Simulation summary

We ran DFT (r2SCAN) on Ba2EuMoO6 (Fm-3m) and found that its Eu local moment is 6.27 Bohr magnetons and its Mo local moment is 0.29 Bohr magnetons.

When colusite Cu13CrGe3S16 is calculated with DFT (r2SCAN), the Cr local moment is 1.09 Bohr magnetons.

When InGaPaCl6 (P-31c, no. 163) is calculated with r²SCAN+rVV10, the Pa local moment is 0.93 Bohr magnetons.

When CoIrS4 (P2_1/c, no. 14) is calculated with DFT (r2SCAN), the Co local moment is 1.68 Bohr magnetons and the Ir local moment is 0.07 Bohr magnetons.

We ran r²SCAN+rVV10 on Cu(C3H4O3N)2·2H2O (P-1, no. 2) and found that its N local moment is 0.05 Bohr magnetons and its Cu local moment is 0.68 Bohr magnetons.

We ran DFT (r2SCAN) on Co2Pd8Pt (C2/m, no. 12) and found that its Co local moment is 2.34 Bohr magnetons and its Pt local moment is 0.28 Bohr magnetons.

When RbPdU2S4 (Cmcm, no. 63) is calculated with DFT (r2SCAN), the Pd local moment is -0.11 Bohr magnetons and the U local moment is 2.28 Bohr magnetons.

When RhH2F6 (C2/c, no. 15) is calculated with r²SCAN+rVV10, the Rh local moment is 0.50 Bohr magnetons.